DFT results

compound & symmetry & method & unit-cell volume (Z = 4) [Å³] \\
\hline
alpha-cristobalite SiO2 & P41212, #92 & DFT-r2SCAN & 172.6 \\